Computed values

coesite (silicon dioxide), copper interstitial (Cuᵢ), at the defect's most favorable μ limit; r2SCAN with HSE06 band edges (remark: further charges may be stable); formation energy in the +2 charge state with the Fermi level at the valence band maximum -2.03 eV; formation energy in the +1 charge state with the Fermi level at the valence band maximum -0.61 eV; formation energy in the 0 charge state with the Fermi level at the valence band maximum 5.27 eV; formation energy in the -1 charge state with the Fermi level at the valence band maximum 11.16 eV
monoclinic NaBS₂O₈ (P2/c, No. 13), silicon on the boron site (Si_B), at the defect's most favorable μ limit; r2SCAN with HSE06 band edges; formation energy in the +1 charge state with the Fermi level at the valence band maximum -1.77 eV; formation energy in the 0 charge state with the Fermi level at the valence band maximum 3.23 eV; formation energy in the -1 charge state with the Fermi level at the valence band maximum 7.42 eV
wurtzite aluminium arsenide, germanium on the arsenic site (Ge_As), at the defect's most favorable μ limit; r2SCAN with HSE06 band edges; formation energy in the 0 charge state with the Fermi level at the valence band maximum 1.29 eV; formation energy in the -1 charge state with the Fermi level at the valence band maximum 1.51 eV
monoclinic Bi₂SO₁₀Te₂ (C2/c, No. 15), vacant oxygen site (Va_O), Wyckoff position 8f (0.08, 0.01, 0.3), at the chemical potential limit most favorable to the defect; r2SCAN with HSE06 band edges (remark: further charges may be stable; From another starting structure this defect rearranged the whole cell, so a lower form exists, its energies are upper limits, and its levels may be wrong); formation energy in the +2 charge state with the Fermi level at the valence band maximum -3.06 eV; formation energy in the +1 charge state with the Fermi level at the valence band maximum -0.63 eV; formation energy in the 0 charge state with the Fermi level at the valence band maximum 1.05 eV
BiScO4 (Cmmm), interstitial O, in equilibrium with the phases into which the crystal would decompose; r2SCAN with HSE06 band edges; formation energy in the 0 charge state with the Fermi level at the valence band maximum 1.82 eV; formation energy in the -1 charge state with the Fermi level at the valence band maximum 4.01 eV
tetragonal ordered AgIn₀.₅Al₀.₅Se₂ (I-4, No. 82), aluminum-on-indium antisite defect (Al_In), at the defect's most favorable μ limit; r2SCAN+rVV10 with HSE06 band edges; formation energy in the 0 charge state with the Fermi level at the valence band maximum 0.05 eV
chalcopyrite copper aluminium diselenide (I-42d, No. 122), copper interstitial (Cuᵢ), at the defect's most favorable μ limit; r2SCAN with HSE06 band edges; formation energy in the +1 charge state with the Fermi level at the valence band maximum 0.51 eV; formation energy in the 0 charge state with the Fermi level at the valence band maximum 2.47 eV; formation energy in the -1 charge state with the Fermi level at the valence band maximum 4.45 eV
monoclinic LaSe₂ (lanthanum diselenide) (P2₁/c, No. 14), vacant lanthanum site (Va_La), at the defect's most favorable μ limit; r2SCAN+rVV10 with HSE06 band edges (remark: further charges may be stable); formation energy in the 0 charge state with the Fermi level at the valence band maximum 1.87 eV; formation energy in the -1 charge state with the Fermi level at the valence band maximum 1.88 eV; formation energy in the -2 charge state with the Fermi level at the valence band maximum 1.90 eV; formation energy in the -3 charge state with the Fermi level at the valence band maximum 1.96 eV